When the neutral V_Cu defect in AgCuY2 [P4/mmm] is calculated with DFT-r2SCAN, the total magnetic moment difference (cell with one vacancy minus perfect cell) is 0.00 Bohr magnetons.